{"formula": "BeZn3Te4", "sg": "P-43m", "xc": "r2SCAN+rVV10 and r2SCAN", "maximum e33 over all directions [C m⁻²]": 0.09, "effective d33 along the optimum direction [pC/N]": 1.2, "highest shear-mode piezoelectric charge coefficient [pC/N]": 2.1, "abs(dh) [pC/N]": 0.0, "maximum longitudinal piezoelectric voltage coefficient g33* [mV m/N]": 13.7, "square of the maximum thickness-mode electromechanical coupling factor [%]": 0.1}